According to r2SCAN meta-GGA, PtFe₃P₄ in Pm has a log-log slope of magnetic moment versus volume of 5.66 and a hydrostatic bulk modulus of 199 GPa. According to GGA-PBEsol, MoNb₃W₄ in Cm ((001)-plane biaxial strain: +0.75%) has a near-Fermi-level density of states (DOS, window half-width ≈ 0.2 eV) of 0.472 states/eV per atom, a total energy per atom referenced to zero strain of 2.308 meV/atom and a direction-averaged in-plane stress σ_ip (positive for tension) of 3.051 GPa.